Calculated properties

Within r²SCAN, TaMg₂Na₃O₆ (No. 12) is found to have an electron density of states mass of 3.1 m_e, an effective density of conduction states at 300 K of 1.4e+20 per cm³, a distance to the next conduction band of 0.18 eV, a hole mass of 2.6 m_e, a hole density of states mass of 4.9 m_e and an effective density of valence states at 300 K of 2.8e+20 per cm³.